triclinic ordered Li2Sn0.5Si0.5S3 in P1, +3% uniaxial strain along [100] / r²SCANh / theoretical smallest direct gap 3.540 eV / median energy of the optical transitions 7.824 eV